Calculated properties

At the the bands' velocities (r2SCAN, with PBEsol's spin-orbit correction) level, cubic Pt₃RhSc₄ (Im3̄m) (spin-orbit: if heavy) shows a plasma energy ħω_p calculated with r2SCAN, including any SOC shift of 6.27 eV. According to the bands' velocities (r2SCAN, with PBEsol's spin-orbit correction), hR24-WB₃ (R3̄m) has a plasma energy ħω_p calculated with r2SCAN, including any SOC shift of 2.86 eV.